| Compound | Space group | Method | Volume of the unit cell (Z = 1) [Å³] | Volume per atom [Å³] |
|---|---|---|---|---|
| trigonal KBiGeTe<sub>3</sub> | P3m1, #156 | r2SCAN+rVV10 | 197.9 | 32.98 |